Computed values

## monoclinic Sc$_4$In$_2$GaAlN$_8$ [Cm]
WC results
unit cell volume: 354.9 Å³
number of formula units Z: 2

## orthorhombic Mg$_2$IrH$_3$ [Cmmm]
r2SCAN meta-GGA results
unit cell volume: 266.9 Å³
number of formula units Z: 4
volume per atom: 11.12 Å³

## rhombohedral Sc$_3$HfNi$_8$ [R3m]
r2SCAN meta-GGA results
unit cell volume (hexagonal axes, Z = 3): 482.0 Å³
volume per atom: 13.39 Å³

## orthorhombic BaCdPt$_2$In [F222]
DFT-LDA results
unit cell volume (Z = 4): 454.5 Å³

## L12 TaRh$_3$ [Pm$\bar{3}$m]
rVV10 results
unit cell volume (Z = 1): 60.44 Å³

## Sn2Cd6TeSSe6 [Amm2]
DFT (PBEsol) results
unit cell volume: 751.5 Å³
number of atoms in the cell: 32

## fluorite-type SrCl$_2$
PET-MAD-S 1.6+D3(BJ) (machine-learned potential) results
unit cell volume (Z = 4): 335.9 Å³
volume per atom: 27.99 Å³

## monoclinic Mg$_5$CdS$_6$ [C2/m]
r2SCAN meta-GGA results
unit cell volume: 434.9 Å³
number of atoms in the cell: 24
volume per atom: 18.12 Å³

## orthorhombic YAlSc$_8$N$_{10}$ [Cmmm]
DFT (PBEsol) results
unit cell volume: 452.0 Å³
number of atoms in the cell: 40
volume per atom: 11.30 Å³

## alpha-Cu$_3$V$_2$O$_8$
r2SCAN meta-GGA results
unit cell volume: 155.3 Å³
number of formula units Z: 1

## monoclinic Zr$_4$HfAlN$_6$ [C2/m]
HSE06 hybrid DFT results
unit cell volume: 306.5 Å³
number of formula units Z: 2

## Zr5Ga4Si [Cmcm]
r2SCAN meta-GGA results
unit cell volume: 755.6 Å³
number of formula units Z: 4

## rhombohedral BaAgZn$_2$ [R3m]
r2SCAN+SOC results
unit cell volume (hexagonal axes): 307.3 Å³
number of formula units Z: 3
volume per atom: 25.61 Å³

## tetragonal Sn$_2$GeC [P$\bar{4}$m2]
PET-OMat-S (machine-learned potential) results
unit cell volume: 90.58 Å³
number of formula units Z: 1

## monoclinic Y$_5$ScN$_6$ [C2/m]
r2SCAN+rVV10 results
unit cell volume (Z = 2): 337.0 Å³

## orthorhombic Ta$_2$O$_5$ [Pmmn]
PET-OMat-S (machine-learned potential) results
unit cell volume: 198.0 Å³
number of formula units Z: 2

## orthorhombic Ta$_3$W$_3$Ti$_2$ [Immm]
r2SCAN meta-GGA results
unit cell volume: 269.6 Å³
number of formula units Z: 2

## VCrGe2 [C2/m]
r2SCAN meta-GGA results
unit cell volume: 254.6 Å³
number of formula units Z: 4

## TiRhSi [Pnma]
TM results
unit cell volume (12 atoms): 170.7 Å³

## tetragonal CdPdAu$_6$ [I4/mmm]
HSE06 hybrid DFT results
unit cell volume: 279.7 Å³
number of atoms in the cell: 16

## hexagonal NaLiS$_2$ [P6$_3$/mmc]
r2SCAN meta-GGA results
unit cell volume (8 atoms): 154.2 Å³

## tetragonal RbLiCdTe$_2$ [I$\bar{4}$m2]
r2SCAN meta-GGA results
unit cell volume (Z = 2): 327.6 Å³

## ZrTi3O8 [C2/c]
r2SCAN meta-GGA results
unit cell volume: 581.8 Å³
number of formula units Z: 4
volume per atom: 12.12 Å³

## orthorhombic Sc$_3$As$_2$Se [Immm]
HSE06 hybrid DFT results
unit cell volume (12 atoms): 243.7 Å³